{"compound": "LiGeBO4", "space_group": "I-4", "method": "r2SCAN", "conventional cell volume (14 atoms) [Å³]": 138.3, "volume per atom [Å³]": 9.880}
{"compound": "thallium lanthanum sulfide (TlLa5S8)", "space_group": "No. 82", "method": "r2SCAN", "conventional cell volume (28 atoms) [Å³]": 690.5}
{"compound": "lanthanum iridium zinc germanide (La2IrZn3Ge4)", "space_group": "No. 115", "method": "r2SCAN", "conventional cell volume [Å³]": 194.1, "number of formula units Z": 1}
{"compound": "Ba2LiKB12Se2", "space_group": "No. 44", "method": "r2SCAN", "conventional cell volume [Å³]": 506.2, "number of atoms in the cell": 36}
{"compound": "bismuth sulfide (BiS2)", "space_group": "No. 12", "method": "PET-OMat-S (machine-learned potential)", "conventional cell volume [Å³]": 606.0, "number of formula units Z": 8}
{"compound": "silver cadmium aluminum telluride (AgCdAlTe3)", "space_group": "No. 8", "method": "HSE06", "conventional cell volume [Å³]": 388.3, "number of atoms in the cell": 12}
{"compound": "PdIBr", "space_group": "P21/c", "method": "r2SCAN+rVV10", "conventional cell volume [Å³]": 344.9, "number of formula units Z": 4}
{"compound": "Mn2Fe3Co2Ni3 intermetallic", "space_group": "No. 123", "method": "PET-OMat-S (machine-learned potential)", "conventional cell volume (10 atoms) [Å³]": 109.5}
{"compound": "indium aluminum oxide (InAlO3)", "space_group": "No. 12", "method": "MACE-MPA-0+D3(BJ) (machine-learned potential)", "conventional cell volume (20 atoms) [Å³]": 239.0, "volume per atom [Å³]": 11.95}
{"compound": "Zr4Ru4Ir3As6", "space_group": "I4/mmm", "method": "PBE", "conventional cell volume [Å³]": 554.9, "number of atoms in the cell": 34}
{"compound": "Cs35Au36", "space_group": "P-6m2", "method": "r2SCAN", "conventional cell volume (71 atoms) [Å³]": 2906}
{"compound": "AlSeF7", "space_group": "P-1", "method": "rev-vdW-DF2", "conventional cell volume [Å³]": 264.2, "number of formula units Z": 2, "volume per atom [Å³]": 14.68}